Calculations on CdHgZn3Se5 [Imm2] (+2% biaxial strain in the (001) plane) with r2SCAN yield a lattice parameter a of 4.205 angstrom, a b lattice parameter of 4.206 angstrom, a cell length c of 28.85 angstrom, a volumetric mass density of 5.883 g/cc, a ⟨dNN⟩ of 2.517 angstrom and a shortest center-to-vertex distance in the Cd coordination polyhedron of 2.648 angstrom.
Calculations on In2Ga3As2Sb3 [No. 160] (+1.6% biaxial strain in the (0001) plane) with r2SCAN yield a lattice parameter a of 4.400 angstrom, a cell length c of 52.80 angstrom, a volumetric mass density of 5.367 g/cc, a ⟨dNN⟩ of 2.624 angstrom, a shortest center-to-vertex distance in the In coordination polyhedron of 2.655 angstrom and a first-shell In bond distance (max.) of 2.825 angstrom.
With PBEsol, we obtain for Cu2CdSiS2Se2 [No. 42] a lattice parameter a of 7.828 angstrom, a b lattice parameter of 7.868 angstrom, a cell length c of 10.54 angstrom, a volumetric mass density of 5.008 g/cc and a ⟨dNN⟩ of 2.274 angstrom.
Calculations on MgZn7O8 [No. 121] with r2SCAN yield a lattice parameter a of 4.553 angstrom and a cell length c of 18.21 angstrom.